First-principles data

According to r²SCAN + SOC, holes in YAg3Se3 in R-3 (remark: The undoped crystal's own electrons and holes change the coefficient by 10 μV/K or more up to 10¹⁸ per cm³ at 900 K, and the second set's often at heavier doping and lower temperature too. Those values hang on the gap, and on giving electrons and holes the same relaxation time. r2SCAN usually makes a gap too narrow. HSE06 gives these bands a gap of 1.49 eV) has a Seebeck coefficient α for a doping density of 1e+18/cm³ at 900 K of 670 uV/K, a Seebeck coefficient α for a doping density of 1e+19/cm³ at 900 K of 507 uV/K, a Seebeck coefficient α for a doping density of 1e+20/cm³ at 900 K of 312 uV/K and a Seebeck coefficient α for a doping density of 1e+21/cm³ at 900 K of 132 uV/K. At the r²SCAN + SOC level, holes in the valence band of ZnGeSe$_{2}$ in P3m1 shows a Seebeck coefficient α for a doping density of 1e+18/cm³ at 900 K of 680 uV/K, a Seebeck coefficient α for a doping density of 1e+19/cm³ at 900 K of 489 uV/K, a Seebeck coefficient α for a doping density of 1e+20/cm³ at 900 K of 294 uV/K and a Seebeck coefficient α for a doping density of 1e+21/cm³ at 900 K of 121 uV/K. At the HSE06 + SOC level, holes in the valence band of Na$_{2}$Pd(SeO$_{4}$)$_{2}$ in P-1 (remark: The holes are so heavy that they may hop rather than move in bands, which the calculation assumes) shows a Seebeck coefficient α for a doping density of 1e+18/cm³ at 900 K of 819 uV/K, a Seebeck coefficient α for a doping density of 1e+19/cm³ at 900 K of 620 uV/K, a Seebeck coefficient α for a doping density of 1e+20/cm³ at 900 K of 422 uV/K and a Seebeck coefficient α for a doping density of 1e+21/cm³ at 900 K of 219 uV/K. According to r²SCAN + SOC, holes in the valence band of MgBeSn$_{2}$P$_{4}$ in I-4 has a Seebeck coefficient α for a doping density of 1e+18/cm³ at 900 K of 699 uV/K, a Seebeck coefficient α for a doping density of 1e+19/cm³ at 900 K of 502 uV/K, a Seebeck coefficient α for a doping density of 1e+20/cm³ at 900 K of 308 uV/K and a Seebeck coefficient α for a doping density of 1e+21/cm³ at 900 K of 136 uV/K. At the r²SCAN + SOC level, holes in the valence band of red copper oxide (Cu$_{2}$O) in Fd-3m (remark: The undoped crystal's own electrons and holes change the coefficient by 10 μV/K or more up to 10¹⁸ per cm³ at 900 K, and the second set's often at heavier doping and lower temperature too. Those values hang on the gap, and on giving electrons and holes the same relaxation time. r2SCAN usually makes a gap too narrow. HSE06 gives these bands a gap of 2.55 eV) shows a Seebeck coefficient α for a doping density of 1e+18/cm³ at 900 K of 735 uV/K, a Seebeck coefficient α for a doping density of 1e+19/cm³ at 900 K of 576 uV/K, a Seebeck coefficient α for a doping density of 1e+20/cm³ at 900 K of 381 uV/K and a Seebeck coefficient α for a doping density of 1e+21/cm³ at 900 K of 203 uV/K. At the r²SCAN + SOC level, holes in the valence band of Zn$_{2}$SnSiN$_{4}$ in I-4 shows a Seebeck coefficient α for a doping density of 1e+18/cm³ at 900 K of 857 uV/K, a Seebeck coefficient α for a doping density of 1e+19/cm³ at 900 K of 659 uV/K, a Seebeck coefficient α for a doping density of 1e+20/cm³ at 900 K of 461 uV/K and a Seebeck coefficient α for a doping density of 1e+21/cm³ at 900 K of 266 uV/K. At the HSE06 + SOC level, holes in Hg4Te2SeS in I-42m shows a Seebeck coefficient α for a doping density of 1e+18/cm³ at 900 K of -46 uV/K, a Seebeck coefficient α for a doping density of 1e+19/cm³ at 900 K of 6 uV/K, a Seebeck coefficient α for a doping density of 1e+20/cm³ at 900 K of 176 uV/K and a Seebeck coefficient α for a doping density of 1e+21/cm³ at 900 K of 93 uV/K. At the HSE06 + SOC level, holes in TiS2 in R-3m shows a Seebeck coefficient α for a doping density of 1e+18/cm³ at 900 K of 187 uV/K, a Seebeck coefficient α for a doping density of 1e+19/cm³ at 900 K of 346 uV/K, a Seebeck coefficient α for a doping density of 1e+20/cm³ at 900 K of 226 uV/K and a Seebeck coefficient α for a doping density of 1e+21/cm³ at 900 K of 80 uV/K. At the r²SCAN + SOC level, holes in AgGeF5 in C2/c (remark: The holes are so heavy that they may hop rather than move in bands, which the calculation assumes) shows a Seebeck coefficient α for a doping density of 1e+18/cm³ at 900 K of 900 uV/K, a Seebeck coefficient α for a doping density of 1e+19/cm³ at 900 K of 701 uV/K, a Seebeck coefficient α for a doping density of 1e+20/cm³ at 900 K of 502 uV/K and a Seebeck coefficient α for a doping density of 1e+21/cm³ at 900 K of 303 uV/K. At the r²SCAN + SOC level, holes in the valence band of corundum-type Mg$_{4}$Ta$_{2}$O$_{9}$ shows a Seebeck coefficient α for a doping density of 1e+18/cm³ at 900 K of 835 uV/K, a Seebeck coefficient α for a doping density of 1e+19/cm³ at 900 K of 637 uV/K, a Seebeck coefficient α for a doping density of 1e+20/cm³ at 900 K of 438 uV/K and a Seebeck coefficient α for a doping density of 1e+21/cm³ at 900 K of 240 uV/K. At the r²SCAN + SOC level, holes in Ca5As4 in Cmce (remark: The undoped crystal's own electrons and holes change the coefficient by 10 μV/K or more up to 10¹⁹ per cm³ at 600 K and up to 10²⁰ at 900 K, and the second set's often at heavier doping and lower temperature too. Those values, of which some even have their sign reversed, hang on the gap, and on giving electrons and holes the same relaxation time. r2SCAN usually makes a gap too narrow. HSE06 gives these bands a gap of 0.80 eV) shows a Seebeck coefficient α for a doping density of 1e+18/cm³ at 900 K of -64 uV/K, a Seebeck coefficient α for a doping density of 1e+19/cm³ at 900 K of 20 uV/K, a Seebeck coefficient α for a doping density of 1e+20/cm³ at 900 K of 205 uV/K and a Seebeck coefficient α for a doping density of 1e+21/cm³ at 900 K of 81 uV/K. According to HSE, holes in Sn2WO5 in P21/c has a Seebeck coefficient α for a doping density of 1e+18/cm³ at 900 K of 776 uV/K, a Seebeck coefficient α for a doping density of 1e+19/cm³ at 900 K of 578 uV/K, a Seebeck coefficient α for a doping density of 1e+20/cm³ at 900 K of 379 uV/K and a Seebeck coefficient α for a doping density of 1e+21/cm³ at 900 K of 180 uV/K. According to r²SCAN + SOC, holes in the valence band of Ba$_{2}$Se$_{3}$S in P1 (remark: The undoped crystal's own electrons and holes change the coefficient by 10 μV/K or more up to 10¹⁹ per cm³ at 900 K, and the second set's often at heavier doping and lower temperature too. Those values, of which some even have their sign reversed, hang on the gap, and on giving electrons and holes the same relaxation time. r2SCAN usually makes a gap too narrow. HSE06 gives these bands a gap of 1.67 eV) has a Seebeck coefficient α for a doping density of 1e+18/cm³ at 900 K of -18 uV/K, a Seebeck coefficient α for a doping density of 1e+19/cm³ at 900 K of 503 uV/K, a Seebeck coefficient α for a doping density of 1e+20/cm³ at 900 K of 324 uV/K and a Seebeck coefficient α for a doping density of 1e+21/cm³ at 900 K of 145 uV/K. At the HSE06 + SOC level, n-type carriers in magnesium monosulfide (MgS) in R3m shows a Seebeck coefficient α for a doping density of 1e+18/cm³ at 900 K of -469 uV/K, a Seebeck coefficient α for a doping density of 1e+19/cm³ at 900 K of -275 uV/K and a Seebeck coefficient α for a doping density of 1e+20/cm³ at 900 K of -107 uV/K. At the HSE level, holes in the valence band of DyPdSb in P6$_{3}$mc shows a Seebeck coefficient α for a doping density of 1e+18/cm³ at 900 K of 2 uV/K, a Seebeck coefficient α for a doping density of 1e+19/cm³ at 900 K of 4 uV/K and a Seebeck coefficient α for a doping density of 1e+20/cm³ at 900 K of 22 uV/K. According to r²SCAN + SOC, holes in Ca3Ga2As4 in Pnnm (remark: The undoped crystal's own electrons and holes change the coefficient by 10 μV/K or more up to 10¹⁸ per cm³ at 600 K and up to 10¹⁹ at 900 K, and the second set's often at heavier doping and lower temperature too. Those values, of which some even have their sign reversed, hang on the gap, and on giving electrons and holes the same relaxation time. r2SCAN usually makes a gap too narrow. HSE06 gives these bands a gap of 0.77 eV) has a Seebeck coefficient α for a doping density of 1e+19/cm³ at 900 K of 337 uV/K, a Seebeck coefficient α for a doping density of 1e+20/cm³ at 900 K of 203 uV/K and a Seebeck coefficient α for a doping density of 1e+21/cm³ at 900 K of 90 uV/K. According to r²SCAN + SOC, holes in the valence band of Cs$_{2}$LiScCl$_{6}$ in R-3m has a Seebeck coefficient α for a doping density of 1e+18/cm³ at 900 K of 852 uV/K, a Seebeck coefficient α for a doping density of 1e+19/cm³ at 900 K of 653 uV/K, a Seebeck coefficient α for a doping density of 1e+20/cm³ at 900 K of 456 uV/K and a Seebeck coefficient α for a doping density of 1e+21/cm³ at 900 K of 265 uV/K. At the HSE06 + SOC level, n-type carriers in As$_{2}$P in C2/m shows a Seebeck coefficient α for a doping density of 1e+18/cm³ at 900 K of -661 uV/K, a Seebeck coefficient α for a doping density of 1e+19/cm³ at 900 K of -464 uV/K, a Seebeck coefficient α for a doping density of 1e+20/cm³ at 900 K of -272 uV/K and a Seebeck coefficient α for a doping density of 1e+21/cm³ at 900 K of -115 uV/K. According to r²SCAN + SOC, holes in the valence band of t-zirconium(IV) oxide has a Seebeck coefficient α for a doping density of 1e+18/cm³ at 900 K of 904 uV/K, a Seebeck coefficient α for a doping density of 1e+19/cm³ at 900 K of 706 uV/K, a Seebeck coefficient α for a doping density of 1e+20/cm³ at 900 K of 508 uV/K and a Seebeck coefficient α for a doping density of 1e+21/cm³ at 900 K of 311 uV/K. At the HSE06 + SOC level, holes in the valence band of Y$_{3}$CuSnS$_{7}$ in P6$_{3}$ shows a Seebeck coefficient α for a doping density of 1e+18/cm³ at 900 K of 704 uV/K, a Seebeck coefficient α for a doping density of 1e+19/cm³ at 900 K of 506 uV/K, a Seebeck coefficient α for a doping density of 1e+20/cm³ at 900 K of 309 uV/K and a Seebeck coefficient α for a doping density of 1e+21/cm³ at 900 K of 123 uV/K. According to r²SCAN + SOC, n-type carriers in lithium barium orthophosphate (LiBaPO$_{4}$) in P31c has a Seebeck coefficient α for a doping density of 1e+18/cm³ at 900 K of -567 uV/K, a Seebeck coefficient α for a doping density of 1e+19/cm³ at 900 K of -370 uV/K and a Seebeck coefficient α for a doping density of 1e+20/cm³ at 900 K of -183 uV/K. At the r²SCAN + SOC level, electrons in Zn2Ge2AsP3 in C2 shows a Seebeck coefficient α for a doping density of 1e+18/cm³ at 900 K of -704 uV/K, a Seebeck coefficient α for a doping density of 1e+19/cm³ at 900 K of -508 uV/K, a Seebeck coefficient α for a doping density of 1e+20/cm³ at 900 K of -314 uV/K and a Seebeck coefficient α for a doping density of 1e+21/cm³ at 900 K of -144 uV/K. According to HSE06 + SOC, n-type carriers in orpiment (arsenious sulfide) in P2$_{1}$/c has a Seebeck coefficient α for a doping density of 1e+18/cm³ at 900 K of -746 uV/K, a Seebeck coefficient α for a doping density of 1e+19/cm³ at 900 K of -548 uV/K, a Seebeck coefficient α for a doping density of 1e+20/cm³ at 900 K of -350 uV/K and a Seebeck coefficient α for a doping density of 1e+21/cm³ at 900 K of -155 uV/K. At the HSE06 + SOC level, n-type carriers in beta-tellurium(I) iodide shows a Seebeck coefficient α for a doping density of 1e+18/cm³ at 900 K of -588 uV/K, a Seebeck coefficient α for a doping density of 1e+19/cm³ at 900 K of -411 uV/K, a Seebeck coefficient α for a doping density of 1e+20/cm³ at 900 K of -216 uV/K and a Seebeck coefficient α for a doping density of 1e+21/cm³ at 900 K of -61 uV/K. According to HSE06 + SOC, electrons in HgZn2S3 in Fdd2 has a Seebeck coefficient α for a doping density of 1e+18/cm³ at 900 K of -417 uV/K, a Seebeck coefficient α for a doping density of 1e+19/cm³ at 900 K of -227 uV/K and a Seebeck coefficient α for a doping density of 1e+20/cm³ at 900 K of -82 uV/K. At the HSE06 + SOC level, holes in the valence band of YAgSe$_{2}$ in P-42$_{1}$m shows a Seebeck coefficient α for a doping density of 1e+18/cm³ at 900 K of 572 uV/K, a Seebeck coefficient α for a doping density of 1e+19/cm³ at 900 K of 376 uV/K, a Seebeck coefficient α for a doping density of 1e+20/cm³ at 900 K of 198 uV/K and a Seebeck coefficient α for a doping density of 1e+21/cm³ at 900 K of 125 uV/K. According to r²SCAN + SOC, holes in fergusonite LuNbO4 in C2/c has a Seebeck coefficient α for a doping density of 1e+18/cm³ at 900 K of 828 uV/K, a Seebeck coefficient α for a doping density of 1e+19/cm³ at 900 K of 630 uV/K, a Seebeck coefficient α for a doping density of 1e+20/cm³ at 900 K of 432 uV/K and a Seebeck coefficient α for a doping density of 1e+21/cm³ at 900 K of 241 uV/K. According to r²SCAN + SOC, holes in the valence band of ilmenite-type zinc metagermanate has a Seebeck coefficient α for a doping density of 1e+18/cm³ at 900 K of 913 uV/K, a Seebeck coefficient α for a doping density of 1e+19/cm³ at 900 K of 714 uV/K, a Seebeck coefficient α for a doping density of 1e+20/cm³ at 900 K of 516 uV/K and a Seebeck coefficient α for a doping density of 1e+21/cm³ at 900 K of 318 uV/K. At the HSE06 + SOC level, n-type carriers in Cd$_{2}$SnGeAs$_{4}$ in I-4 shows a Seebeck coefficient α for a doping density of 1e+18/cm³ at 900 K of -198 uV/K and a Seebeck coefficient α for a doping density of 1e+19/cm³ at 900 K of -104 uV/K. According to r²SCAN + SOC, holes in the valence band of pyrite-type nickel diphosphide (remark: The undoped crystal's own electrons and holes change the coefficient by 10 μV/K or more up to 10²⁰ per cm³ at 300 K, up to 10²⁰ at 600 K and up to 10²¹ at 900 K, and the second set's often at heavier doping and lower temperature too. Those values hang on the overlap, and on giving electrons and holes the same relaxation time. r2SCAN can close a real gap. HSE06 gives these bands no gap) has a Seebeck coefficient α for a doping density of 1e+18/cm³ at 900 K of 101 uV/K, a Seebeck coefficient α for a doping density of 1e+19/cm³ at 900 K of 103 uV/K, a Seebeck coefficient α for a doping density of 1e+20/cm³ at 900 K of 115 uV/K and a Seebeck coefficient α for a doping density of 1e+21/cm³ at 900 K of 126 uV/K. At the r²SCAN + SOC level, n-type carriers in Ag$_{2}$Mo$_{3}$Te$_{3}$O$_{16}$ in C2 shows a Seebeck coefficient α for a doping density of 1e+18/cm³ at 900 K of -751 uV/K, a Seebeck coefficient α for a doping density of 1e+19/cm³ at 900 K of -552 uV/K, a Seebeck coefficient α for a doping density of 1e+20/cm³ at 900 K of -355 uV/K and a Seebeck coefficient α for a doping density of 1e+21/cm³ at 900 K of -165 uV/K. According to r²SCAN + SOC, n-type carriers in sillenite-type Bi$_{12}$TiO$_{20}$ has a Seebeck coefficient α for a doping density of 1e+18/cm³ at 900 K of -680 uV/K, a Seebeck coefficient α for a doping density of 1e+19/cm³ at 900 K of -482 uV/K, a Seebeck coefficient α for a doping density of 1e+20/cm³ at 900 K of -286 uV/K and a Seebeck coefficient α for a doping density of 1e+21/cm³ at 900 K of -102 uV/K.